Calculated properties

Task: estimate the DFT-r2SCAN result for Ba2CuAu3 (space group Fmmm).
Answer: bulk modulus 50 GPa

Task: estimate the rev-vdW-DF2 result for Ag2Bi2O2SSe (space group P4mm).
Answer: bulk modulus 81 GPa

Task: estimate the DFT-r2SCAN result for AlTi4N3 MAX phase.
Answer: bulk modulus 213 GPa
Measurements on AlTi4N3 (P63/mmc) find a bulk modulus of 216 GPa (MAX phase).

Q: What does r²SCAN+U give for TlBiCu4W2O12 (space group P212121)?
A: The bulk modulus is 50 GPa.

Q: What does DFT-r2SCAN give for KNaNdNbO5 (space group P4/nmm)?
A: The bulk modulus is 83 GPa.

Q: What does DFT-r2SCAN give for Sc3Hf9AsTe23 (space group P31m)?
A: The bulk modulus is 24 GPa.

Q: What does DFT-r2SCAN give for Zn9C8H12Cl18 (space group C2)?
A: The bulk modulus is 13 GPa.

Task: estimate the rVV10 result for Nb8Te3Se (space group I4mm).
Answer: bulk modulus 66 GPa